Simulation summary

When tetragonal TaFe₂Ni₉ (space group #123) is calculated with r2SCAN, the Vzz at the Ta nucleus is 1.10 ×10²¹ V/m², the Ta-site field-gradient asymmetry parameter is 0.00, the modulus of the tantalum nuclear quadrupole coupling e²Qq/h is 84.5 MHz, the highest nuclear quadrupole resonance frequency of tantalum is 18.1 MHz, the Vzz at the Fe nucleus is -0.23 ×10²¹ V/m² and the Fe-site field-gradient asymmetry parameter is 0.00.
When substitutional Al on the Zr site (Al_Zr) in hexagonal Zr₂N₂Se (space group #194) is calculated with HSE06, the (0/−) level relative to the valence band maximum is 0.01 eV and the (0/−) level's depth below the conduction band minimum is 1.14 eV.
We ran r²SCAN with HSE06 band edges on substitutional Mg on the Y site (Mg_Y) in orthorhombic Ba₂Y(CO₃)₂F₃ (space group #60) (remark: further charges may be stable) and found that its ZPL of the conduction-band-to-defect transition (initial charge state 0) is 5.25 eV, its Franck-Condon shift dFC for capture of an electron by a center of charge 0 is 1.19 eV, its average phonon energy for electron capture in charge state 0 is 84 meV, its classical barrier for nonradiative electron capture in the 0 charge state is 3.46 eV, its PL peak position for radiative electron capture by the 0 charge state is 4.06 eV and its emission FWHM at 300 K for electron capture in charge state 0 is 0.77 eV.
When In7P2AsSb4 (space group R3m) is calculated with optB86b-vdW, the calculated band gap is 0.00 eV.
We ran PBEsol on monoclinic In₂Hf₂O₇ (space group #12) (remark: without LO-TO splitting) and found that its highest optical phonon frequency at Γ is 910 cm-1.
When trigonal BeCdHgTe₃ (space group #156) is calculated with r2SCAN, the electron effective mass m* is 0.08 m_0.
When rhombohedral ordered BaSe₀.₇₅S₀.₂₅ (space group #166) (absolute temperature 300 K) is calculated with r²SCAN+rVV10, the 100 × F_cubic/F_harmonic at classical thermal displacements is 20, the four-phonon share of heat-carrying phonon scattering in per cent is 12 and the coherence contribution to lattice thermal conductivity in percent is 3.
When substitutional Ti on the Al site (Ti_Al) in orthorhombic AlF₃ (space group #63) (8d site (0.25, 0.25, 0)) is calculated with r²SCAN with HSE06 band edges, the (+/0) level relative to the valence band maximum is 5.22 eV, the (+/0) level's depth below the conduction band minimum is 5.03 eV, the (0/−) level relative to the valence band maximum is 8.76 eV and the (0/−) level's depth below the conduction band minimum is 1.50 eV.
We ran HSE06 on carbon impurity on the Si site at the C49 TiSi₂(010)/Si(001) interface (1.69×10¹⁴ cm⁻²) (remark: another sort of site lies lower; a lone dopant may differ; an idealized interface; the same calculation in r2SCAN failed its lab check) and found that its ΔφBn, doped minus clean interface is 0.05 eV.
When tetragonal Fr₂In₃ (space group #139) is calculated with r2SCAN, the real part of the dielectric function at 633 nm is 1.4 and the ε″(633 nm) is 20.
We ran r2SCAN on tetragonal CrFe₄Al₃ (space group #123) and found that its modulus of elasticity in shear is 77.2 GPa, its modulus of elasticity is 195 GPa, its Poisson's ratio σ is 0.27, its mass density is 6.07 g/cm3, its bulk modulus B is 139 GPa and its universal elastic anisotropy index is 2.0.
When orthorhombic MnRu₄Al₃ (space group #47) is calculated with r2SCAN, the small-sphere absorption in water over the 400–700 nm range is 16 μm²/μm³ and the small-sphere absorption in water over the 700–1350 nm range is 5.3 μm²/μm³.
We ran r2SCAN on tetragonal LaRhCuGa₂ (space group #129) and found that its Vzz at the Cu nucleus is -0.20 ×10²¹ V/m², its Cu-site field-gradient asymmetry parameter is 0.00, its modulus of the copper nuclear quadrupole coupling e²Qq/h is 1.07 MHz and its highest nuclear quadrupole resonance frequency of copper is 0.536 MHz.
When monoclinic NiIrO₄ (space group #13) is calculated with r²SCAN+U, the hole effective mass at 15° from the a* axis is 2.2 m_0, the mh* (15° from c) is 4.2 m_0 and the hole effective mass along the b axis is 20 m_0.
When monoclinic AcBeBrF₄ (space group #12) is calculated with r²SCAN shifted to the HSE06 gap, the n(0) is 1.61, the electronic contribution to the dielectric constant is 2.60, the index of refraction at 589 nm is 1.63, the long-wavelength Δn is 0.086, the Δn at 589 nm is 0.093 and the Abbe's number is 49.
When trigonal Ta₂CuCS₂ (space group #156) is calculated with HSE06, the formation energy from the elements is -0.86 eV/atom.
We ran r²SCAN+rVV10 on trigonal ZnReCl₆ (space group #163) and found that its average volume per atom is 23.2 Å³/atom.
When hole-type charge carriers in monoclinic Sb₂AsSe₂ (space group #12) is calculated with HSE06 with spin–orbit coupling, the thermoelectric power at 300 K and a carrier density of 1e+18 cm⁻³ is 362 μV/K, the thermoelectric power at 300 K and a carrier density of 1e+19 cm⁻³ is 175 μV/K, the thermoelectric power at 300 K and a carrier density of 1e+20 cm⁻³ is 58 μV/K and the thermoelectric power at 300 K and a carrier density of 1e+21 cm⁻³ is 22 μV/K.
When Fe₅₉Co₂₃B₁₂Al₆ metallic glass is calculated with r2SCAN (remark: a learned potential made the glass; this method failed its lab check), the lattice thermal conductivity at 300 K is 0.95 W m⁻¹ K⁻¹.
We ran PBEsol on tetragonal CaIn₂Te₄ (space group #82) and found that its bulk elastic modulus is 17 GPa.
When triclinic C₁₀H₁₈Cl₃EuN₂O₅ (space group #2) is calculated with HSE06, the calculated direct band gap is 2.05 eV.
When orthorhombic AgZrF₅ (space group #71) is calculated with r2SCAN, the average Bader volume per Ag atom is 21.3 Å3, the average Bader volume per Zr atom is 9.9 Å3 and the average Bader volume per F atom is 16.9 Å3.
When Fm-3m MgO(100) on P63/mmc MgMoN2(10-10), fit 4 is calculated with r²SCAN+rVV10, the interfacial work of separation is 0.943 J/m^2, the shortest nearest-neighbor distance across the interface is 2.22 Å and the interfacial dipole is -1.69 eV.
We ran r2SCAN on the 119Sn Mössbauer parameters of monoclinic Ca₂ZnSn (space group #11) and found that its Sn isomer shift relative to CaSnO₃ or SnO₂ is 1.85 mm/s, its Sn Mössbauer ΔEQ is 0.19 mm/s, its Vzz at the Sn nucleus is -2.06 ×10²¹ V/m² and its Sn-site field-gradient asymmetry parameter is 0.75.